DFT results

Calculations on Tutton's salt Tl2Co(SO4)2·6H2O with r2SCAN+U yield a number of electrons in occupied 6s states per Tl atom of 2.0, a VBM-referenced center of mass of the occupied Tl 6s partial DOS of -2.72 eV, a number of electrons in occupied 6p states per Tl atom of 0.4, a VBM-referenced center of mass of the occupied Tl 6p partial DOS of -3.44 eV, a number of electrons in occupied 3d states per Co atom of 7.2 and a VBM-referenced center of mass of the occupied Co 3d partial DOS of -1.93 eV. Calculations on CoPd3Cu (space group C2/m) with r2SCAN yield a saturation magnetic polarisation J_s of 0.48 T and a spin polarisation P(E_F) of -58 %. Calculations on Zr6CoIn2 (space group P-62m) with r2SCAN yield a Co-site V_zz of 8.77 ×10²¹ V/m², a quadrupole asymmetry parameter for cobalt of 0.00, a magnitude of the Co quadrupole coupling constant of 89.0 MHz, a highest NQR transition frequency for Co of 19.1 MHz, an In-site V_zz of 15.7 ×10²¹ V/m² and a quadrupole asymmetry parameter for indium of 0.00. Calculations on PbCu2O3 (space group Cmmm) with MACE-MPA-0 (machine-learned potential) (remark: without LO-TO splitting) yield a top zone-centre optical mode of 501 cm^-1. With r2SCAN, we obtain for LaRh2O6 (space group P-31m) a nearest-neighbour bond length d(Rh–O) of 1.96 angstrom and a nearest-neighbour bond length d(La–O) of 2.43 angstrom. Calculations on Sr2CaPd4Ga3 (space group P-4m2) with r2SCAN yield a magnitude of the Ca quadrupole coupling constant of 3.04 MHz and a highest NQR transition frequency for Ca of 0.652 MHz. Calculations on S on Hg's site in AgHg2BS4 (space group Pmn21) (in the growth that favours it most) with r2SCAN with HSE06 band edges (remark: further charges may be stable) yield a formation energy in the +3 charge state with the Fermi level at the valence band maximum of 0.87 eV, a formation energy in the +2 charge state with the Fermi level at the valence band maximum of 0.46 eV, a formation energy in the +1 charge state with the Fermi level at the valence band maximum of 0.70 eV and a formation energy in the 0 charge state with the Fermi level at the valence band maximum of 1.43 eV. With vdW-DF-cx, we obtain for Li2HgGeTe4 (space group I-42m) (remark: doubtful: it includes the strain energy of another functional's geometry) an E_f of -0.38 eV/atom. With r2SCAN with HSE06 band edges, we obtain for a chlorine dopant on an oxygen site in Cs2I4O11 (space group P2_1/c) (site 4e at 0.4 0.03 0.61, in equilibrium with the phases into which the crystal would decompose) (remark: further charges may be stable) a defect formation energy at mid-gap of 1.76 eV. With r2SCAN, we obtain for ScZr2Sb (space group Cmcm) an average Sc Bader charge of 1.44 e, an average Zr Bader charge of 0.27 e and an average Sb Bader charge of -1.98 e. Calculations on SmAgAs2 (space group Pnma) with r2SCAN yield a number of electrons in occupied 5d states per Sm atom of 2.1, a number of electrons in occupied 4d states per Ag atom of 9.8, a centroid of the occupied Ag 4d PDOS (E_F = 0) of -4.75 eV, a number of electrons in occupied 4s states per As atom of 1.6, a centroid of the occupied As 4s PDOS (E_F = 0) of -10.80 eV and a number of electrons in occupied 4p states per As atom of 3.7. With r2SCAN+U, we obtain for a gamma-CoV2O6(010) slab (top layer O (out of 3 O), then 2 O (out of 3 O) and V, from the bulk band edges) an E_vac − E_VBM of 7.49 eV. Calculations on an ordered GeSe0.75S0.25(110) slab (space group Pmn2_1) (top layer GeS, then GeSe, from the bulk band edges) with HSE06 yield a CBM depth below vacuum of 3.71 eV. With BEEF-vdW, we obtain for BaGa3Ge (space group I4mm) (remark: doubtful: it includes the strain energy of another functional's geometry) an E_f of -0.40 eV/atom. With r2SCAN+rVV10, we obtain for C10H18CuN2O8 (space group P2_1/c) an electron effective mass m* of 12.00 m₀. With PBEsol, we obtain for SrRu2BGe2 (space group P4/mmm) an in-plane ρ_0 × λ (⊥ c) of 18.94 10⁻¹⁶ Ω m², a bulk resistivity × MFP, c direction of 15.89 10⁻¹⁶ Ω m², a Poisson's ratio (Voigt–Reuss–Hill average) of 0.228, a polycrystalline longitudinal sound velocity of 5.769 km s⁻¹, a polycrystalline transverse sound velocity of 3.426 km s⁻¹ and an elastic Debye temperature θ_D of 446.6 K.